First-principles data

| Formula | Space group | Case | Method | Remark | Result | experimental value |
|---|---|---|---|---|---|---|
| hexagonal Ti₃AuN (titanium gold nitride) | P6₃/mmc | - | PBEsol+DMFT | - | electronic heat capacity coefficient γ 16.435 mJ/(mol K²) | - |
| tetragonal Br2 Cl5 Cu2 K3 | I4/mmm | - | r2SCAN+rVV10 | - | energy above hull 5 meV/atom; cohesive energy 3.17 eV/atom; states at Fermi level 0.21 per eV per atom; unenhanced Sommerfeld coefficient 6.0 mJ/(mol K²); density 3.31 g/cm³ | - |
| monoclinic intermetallic Sc₆RhZn₃ | P2₁/m | - | DFT-r2SCAN | - | energy above hull 44 meV/atom; cohesive energy 3.83 eV/atom; states at Fermi level 0.62 per eV per atom; unenhanced Sommerfeld coefficient 14.6 mJ/(mol K²); density 4.91 g/cm³ | - |
| cubic Co₅MnSe₈ (cobalt manganese selenide) | F4̄3m | - | DFT-r2SCAN | - | isochoric heat capacity (50 K) 69 J/(mol K); isochoric heat capacity (100 K) 192 J/(mol K); isochoric heat capacity (200 K) 294 J/(mol K); isochoric heat capacity (298 K) 322 J/(mol K); isochoric heat capacity (600 K) 342 J/(mol K); isochoric heat capacity (1000 K) 347 J/(mol K) | - |
| cubic intermetallic Sc₂AgIn | Fm3̄m | - | DFT-r2SCAN | - | energy above hull 1 meV/atom; cohesive energy 3.76 eV/atom; states at Fermi level 0.61 per eV per atom; unenhanced Sommerfeld coefficient 5.72 mJ/(mol K²); density 6.10 g/cm³ | - |
| monoclinic V₂Te₉ (vanadium telluride) | C2/c | - | r2SCAN+rVV10 | - | isochoric heat capacity (50 K) 135 J/(mol K); isochoric heat capacity (100 K) 209 J/(mol K); isochoric heat capacity (200 K) 253 J/(mol K); isochoric heat capacity (298 K) 264 J/(mol K); isochoric heat capacity (600 K) 272 J/(mol K); isochoric heat capacity (1000 K) 274 J/(mol K) | - |
| tetragonal intermetallic HfBi₂ | I4/mcm | - | r2SCAN+rVV10 | - | energy above hull 0.0 meV/atom; cohesive energy 4.14 eV/atom; states at Fermi level 0.25 per eV per atom; unenhanced Sommerfeld coefficient 1.80 mJ/(mol K²); density 12.76 g/cm³; formation energy with spin-orbit coupling -0.175 eV/atom | - |
| orthorhombic BaSrCu₃CmO₇ | Pmm2 | - | DFT-r2SCAN | - | cohesive energy 5.01 eV/atom; states at Fermi level 0.28 per eV per atom; unenhanced Sommerfeld coefficient 0.81 ×10⁻⁴ k_B/K per atom; density 7.54 g/cm³; net moment 0.00 μB per formula unit; formation energy with spin-orbit coupling -1.998 eV/atom | - |
| CdAs2 | I4122 | at 3 GPa | PET-OMAD-S (machine-learned potential) | - | lowest optical phonon at the zone centre (negative if imaginary) 41.31 cm⁻¹; mean linear thermal expansion coefficient at 300 K 3.898 10⁻⁶/K; mean Grüneisen parameter at 300 K 0.380; heat capacity at constant pressure at 300 K 71.25 J/(mol K); entropy at 298.15 K 119.73 J/(mol K) | - |
| orthorhombic MoC (molybdenum monocarbide) | Cmcm | at p = 4 GPa | PBEsol+DMFT | - | electronic heat capacity coefficient γ 2.512 mJ/(mol K²) | MoC (phase not stated) at ambient pressure: Sommerfeld coefficient 4.4 mJ/(mol K²) (nearly stoichiometric, composition closest to 1:1) |
| Y3Ru2Sn3 | C2/m | - | DFT-r2SCAN | - | energy above hull 115 meV/atom; cohesive energy 4.91 eV/atom; states at Fermi level 0.50 per eV per atom; unenhanced Sommerfeld coefficient 9.36 mJ/(mol K²); density 7.21 g/cm³; formation energy with spin-orbit coupling -0.566 eV/atom | - |
| cubic intermetallic ZrCu₄Ag | F4̄3m | - | DFT-r2SCAN | - | energy above hull 0.0 meV/atom; cohesive energy 4.18 eV/atom; states at Fermi level 0.61 per eV per atom; unenhanced Sommerfeld coefficient 8.70 mJ/(mol K²); density 9.03 g/cm³ | - |
| WPd2Se6 | C2/m | - | PBEsol+DMFT | - | electronic heat capacity coefficient γ 14.769 mJ/(mol K²) | - |
| orthorhombic HfCoSi₃ (hafnium cobalt silicide) | Cmmm | (010) surface plane, 10.2 Å thick | PBEsol+DMFT | - | electronic heat capacity coefficient γ 9.395 mJ/(mol K²) | - |
| Si₀.₅₂La₀.₃₅Al₀.₁₃Ox glass | - | - | r2SCAN+rVV10 | a learned potential made the glass | vibrational entropy at 300 K 2.15 k_B per atom; zero-point energy 85.5 meV/atom | - |
| Ti2GaN | P63/mmc | - | PBEsol+DMFT | - | electronic heat capacity coefficient γ 5.204 mJ/(mol K²) | - |
| monoclinic B1 Bi1 Cr1 O5 | C2/c | - | r2SCAN+U | - | energy above hull 101 meV/atom; states at Fermi level 0.17 per eV per atom; unenhanced Sommerfeld coefficient 3.12 mJ/(mol K²); density 7.07 g/cm³; formation energy with spin-orbit coupling -1.927 eV/atom | - |
| Ni₃Sn-based alloy with site fractions of 4/18 Cu on the Ni sublattice and 3/6 In on the Sn sublattice | - | - | DFT-r2SCAN | - | volume change on forming from the elements -13.46 %; heat of formation -0.1021 eV/atom; energy above competing phases 0.0366 eV/atom | - |
| rhombohedral barium titanate (BaTiO3) | - | - | DFT-r2SCAN | - | vibrational entropy (50 K) 6.5 J/(mol K); vibrational entropy (100 K) 25.5 J/(mol K); vibrational entropy (200 K) 69.0 J/(mol K); vibrational entropy (298 K) 105.5 J/(mol K); vibrational entropy (600 K) 182.5 J/(mol K); vibrational entropy (1000 K) 243.5 J/(mol K) | BaTiO3 (P4mm): standard entropy 107.9 J/(mol K) (298 K) |
| hexagonal intermetallic Ti₃Ni₂IrGa₃ | P6̄2m | - | DFT-r2SCAN | - | energy above hull 72 meV/atom; cohesive energy 4.95 eV/atom; states at Fermi level 0.40 per eV per atom; unenhanced Sommerfeld coefficient 8.46 mJ/(mol K²); density 8.65 g/cm³; formation energy with spin-orbit coupling -0.618 eV/atom | - |
| hexagonal SrGa₂P₂ (strontium gallium phosphide) | P6₃/mmc | - | DFT-PBEsol | - | entropy at 298.15 K 154.60 J/(mol K) | - |
| hexagonal Y₂CuAs₂ (yttrium copper arsenide) | P6₃/mmc | - | DFT-r2SCAN | - | energy above hull 106 meV/atom; cohesive energy 4.92 eV/atom; states at Fermi level 0.32 per eV per atom; unenhanced Sommerfeld coefficient 3.75 mJ/(mol K²); density 6.19 g/cm³ | - |
| Y8NiAg2 | Cm | - | DFT-r2SCAN | - | energy above hull 92 meV/atom; cohesive energy 4.05 eV/atom; states at Fermi level 0.87 per eV per atom; unenhanced Sommerfeld coefficient 22.4 mJ/(mol K²); density 5.32 g/cm³ | - |
| tetragonal LaPt₂SnSb (lanthanum platinum tin antimonide) | P4/nmm | - | DFT-r2SCAN | - | energy above hull 33 meV/atom; cohesive energy 5.23 eV/atom; states at Fermi level 0.37 per eV per atom; unenhanced Sommerfeld coefficient 4.35 mJ/(mol K²); density 11.26 g/cm³; formation energy with spin-orbit coupling -0.985 eV/atom | - |